Calculated properties

We ran r2SCAN+rVV10 on the (101) surface plane of Pt2Cu (space group Pnma) and found that its specific surface energy is 2.13 J/m².